Simulation summary

[r²SCAN] Rh7 Sn1 in Fm-3m, substitutional germanium impurity at the tin site, 1/4 substitution: density of electronic states g(E) within roughly 0.4 eV on either side of the Fermi level = 1.033 states/eV per atom